Simulation summary

At the DFT (r2SCAN) level, KBaSbO4 [I4mm] shows a number of electrons in occupied 5p states per Sb atom of 1.1, a centroid of the occupied Sb 5p PDOS (E_VBM = 0) of -4.38 eV, a number of electrons in occupied 2p states per O atom of 5.2 and a centroid of the occupied O 2p PDOS (E_VBM = 0) of -1.69 eV.
At the DFT (r2SCAN) level, Mn4Pt15Sn [P4/mmm] shows a number of electrons in occupied 3d states per Mn atom of 5.5, a centroid of the occupied Mn 3d PDOS (EF = 0) of -2.84 eV, a number of electrons in occupied 5d states per Pt atom of 9.0, a centroid of the occupied Pt 5d PDOS (EF = 0) of -3.43 eV, a number of electrons in occupied 5s states per Sn atom of 1.4 and a centroid of the occupied Sn 5s PDOS (EF = 0) of -8.15 eV.
At the r²SCAN+rVV10 level, CdGa2Cl4 [Pbam] shows a number of electrons in occupied 4d states per Cd atom of 10, a centroid of the occupied Cd 4d PDOS (E_VBM = 0) of -7.81 eV, a number of electrons in occupied 4s states per Ga atom of 1.9, a centroid of the occupied Ga 4s PDOS (E_VBM = 0) of -2.81 eV, a number of electrons in occupied 4p states per Ga atom of 0.9 and a number of electrons in occupied 3p states per Cl atom of 5.5.
At the DFT (r2SCAN) level, KUNbO6 [Pnma] shows a number of electrons in occupied 4d states per Nb atom of 2.5, a centroid of the occupied Nb 4d PDOS (E_VBM = 0) of -3.63 eV, a number of electrons in occupied 2p states per O atom of 4.7 and a centroid of the occupied O 2p PDOS (E_VBM = 0) of -2.21 eV.
According to r²SCAN+rVV10, Cs3LiTh3Te8 [R-3m] has a number of electrons in occupied 5p states per Cs atom of 6.0, a centroid of the occupied Cs 5p PDOS (E_VBM = 0) of -8.73 eV, a number of electrons in occupied 6d states per Th atom of 2.4, a number of electrons in occupied 5f states per Th atom of 0.6, a centroid of the occupied Th 5f PDOS (E_VBM = 0) of -1.02 eV and a number of electrons in occupied 5s states per Te atom of 1.7.
At the DFT (r2SCAN) level, ScCrRh4Ga2 [P4/mmm] shows a number of electrons in occupied 3d states per Sc atom of 1.8, a centroid of the occupied Sc 3d PDOS (EF = 0) of -3.00 eV, a number of electrons in occupied 3d states per Cr atom of 4.8, a centroid of the occupied Cr 3d PDOS (EF = 0) of -2.11 eV, a number of electrons in occupied 4d states per Rh atom of 8.4 and a centroid of the occupied Rh 4d PDOS (EF = 0) of -2.95 eV.
According to DFT (r2SCAN), Y4Pd3Ge [Pmm2] has a number of electrons in occupied 4p states per Ge atom of 3.2 and a centroid of the occupied Ge 4p PDOS (EF = 0) of -2.27 eV.
According to r²SCAN+U, NiSbF5 [P-1] has a number of electrons in occupied 2p states per F atom of 5.6 and a centroid of the occupied F 2p PDOS (E_VBM = 0) of -3.45 eV.